DFT results

When Ti₃ZrS₈ (P1) is calculated with DFT (PBEsol), the unit cell volume (12 atoms) is 214.3 Å³.

When fluorite-type platinum dialuminide (Fm-3m) is calculated with r2SCAN meta-GGA, the unit cell volume is 205.9 Å³ and the number of atoms in the cell is 12.

When Ni₄Sc (C2/m) is calculated with r2SCAN meta-GGA, the unit-cell volume (Z = 6) is 374.1 Å³.

When RhLaTeO₆ (P-31c) is calculated with r2SCAN meta-GGA, the unit cell volume is 246.4 Å³ and the number of formula units Z is 2.